Cr₂GeC MAX phase (P6₃/mmc), double counting: fixed, bands: r2scan, kelvin: 600 by r²SCAN+DMFT at 600 K with a fixed double counting, paramagnetic => DMFT bandgap Eg in the PM phase 0.0 eV, DMFT mass enhancement 1/Z 1.42, γ per formula unit (DMFT) 10.7 mJ/(mol K²), largest long-lived local moment along one axis in paramagnetic DMFT 0.38 μ_B, largest instantaneous local magnetic moment along one axis from DMFT 1.95 μ_B; vs expt.: Cr2GeC (Cr2AlC type, P63/mmc): band gap = 0 eV (a metal, no gap), Sommerfeld coefficient = 26.12 mJ/(mol K²) (specific heat)